At the r2SCAN level, V4C3 in No. 65 shows a plasma energy ħω_p (r2SCAN) of 3.95 eV, a ρ(300 K) for 8 nm × 8 nm wire from r2SCAN of 26.9 uOhm cm, a phonon-limited resistivity at 77 K from the Ziman formula (r2SCAN) of 1.86 uOhm cm, a Drude relaxation time at room temperature (r2SCAN) of 10.6 fs, a temperature coefficient of resistivity (TCR) due to electron-phonon scattering at room temperature, calculated with r2SCAN of 0.463 % per K and a r2SCAN electrical resistivity anisotropy ratio (max/min) of 2.22.